First-principles data

## tetragonal Ra$_2$PdO$_4$ (I4/mmm, #139)
DFT (r2SCAN) results
avg. Bader vol. (Ra): 26.3 Å3
avg. Bader vol. (Pd): 11.1 Å3
avg. Bader vol. (O): 13.2 Å3

## monoclinic Y$_2$(SO$_4$)$_3$ (C2/c, #15)
DFT (r2SCAN) results
avg. Bader vol. (Y): 12.2 Å3
avg. Bader vol. (S): 3.4 Å3
avg. Bader vol. (O): 15.1 Å3

## Au5Sn6 (C2/m)
DFT (r2SCAN) results
avg. Bader vol. (Au): 25.9 Å3
avg. Bader vol. (Sn): 24.3 Å3

## trigonal PaPdSi (P3m1, #156)
DFT (r2SCAN) results
avg. Bader vol. (Pa): 20.6 Å3
avg. Bader vol. (Pd): 20.3 Å3
avg. Bader vol. (Si): 17.3 Å3

## tetragonal La$_2$RhIr$_3$Sn$_4$ (P-4m2, #115)
DFT (r2SCAN) results
avg. Bader vol. (La): 22.1 Å3
avg. Bader vol. (Rh): 21.2 Å3
avg. Bader vol. (Ir): 25.6 Å3
avg. Bader vol. (Sn): 19.2 Å3

## Sc2MgO (R-3m)
DFT (r2SCAN) results
avg. Bader vol. (Sc): 13.8 Å3
avg. Bader vol. (Mg): 15.1 Å3
avg. Bader vol. (O): 12.3 Å3

## NbCo4Ga3 (R-3m)
DFT (r2SCAN) results
avg. Bader vol. (Nb): 12.6 Å3
avg. Bader vol. (Co): 12.4 Å3
avg. Bader vol. (Ga): 12.2 Å3

## cubic Sr$_6$BiO$_8$ (Fm-3m, #225)
DFT (r2SCAN) results
avg. Bader vol. (Sr): 17.5 Å3
avg. Bader vol. (Bi): 15.6 Å3
avg. Bader vol. (O): 18.2 Å3

## rhombohedral CsAg$_2$InCl$_6$ (R3, #146)
r²SCAN+rVV10 results
avg. Bader vol. (Cs): 36.7 Å3
avg. Bader vol. (Ag): 20.3 Å3
avg. Bader vol. (In): 14.1 Å3
avg. Bader vol. (Cl): 29.1 Å3

## orthorhombic YPtGa$_4$ (Cmcm, #63)
DFT (r2SCAN) results
avg. Bader vol. (Y): 15.8 Å3
avg. Bader vol. (Pt): 23.2 Å3
avg. Bader vol. (Ga): 17.4 Å3

## tetragonal Sc$_2$MnIn (P4/mmm, #123)
DFT (r2SCAN) results
avg. Bader vol. (Sc): 13.3 Å3
avg. Bader vol. (Mn): 26.0 Å3
avg. Bader vol. (In): 31.1 Å3

## orthorhombic LaIr$_2$Al$_{10}$ (Cmcm, #63)
DFT (r2SCAN) results
avg. Bader vol. (La): 20.9 Å3
avg. Bader vol. (Ir): 38.5 Å3
avg. Bader vol. (Al): 11.6 Å3

## monoclinic AgIr$_3$O$_9$ (P2$_1$/m, #11)
DFT (r2SCAN) results
avg. Bader vol. (Ag): 15.1 Å3
avg. Bader vol. (Ir): 11.1 Å3
avg. Bader vol. (O): 11.3 Å3

## orthorhombic Er$_2$Al$_3$Ge$_4$ (Cmce, #64)
DFT (r2SCAN) results
avg. Bader vol. (Er): 16.4 Å3
avg. Bader vol. (Al): 9.1 Å3
avg. Bader vol. (Ge): 27.4 Å3

## monoclinic CaLaCrVO$_6$ (Pc, #7)
r²SCAN+U results
avg. Bader vol. (Ca): 11.5 Å3
avg. Bader vol. (La): 16.8 Å3
avg. Bader vol. (Cr): 7.4 Å3
avg. Bader vol. (V): 6.7 Å3
avg. Bader vol. (O): 11.8 Å3

## triclinic Ca$_{13}$Nb$_3$Si$_8$O$_{36}$ (P1, #1)
DFT (r2SCAN) results
avg. Bader vol. (Ca): 12.0 Å3
avg. Bader vol. (Nb): 9.9 Å3
avg. Bader vol. (Si): 2.8 Å3
avg. Bader vol. (O): 15.8 Å3